DFT results

DFT-r2SCAN gives ZrNb(PO4)3 in R3c an energy harvesting figure of merit in the optimum orientation of 0.17 GPa. DFT-r2SCAN predicts that barium iridium silicide (BaIrSi) in Cmce, #64 has an unscreened plasma energy of the conduction electrons of 2.73 eV, a smallest eigenvalue of the unscreened plasma frequency tensor of 0.98 eV, a lowest plasmon energy ħω_pl of 11.26 eV, a solar absorptance of an opaque sample of 56 %, a luminous transmittance of a 10 nm thick film of 48 % and a hyperbolic window width of 0.00 eV.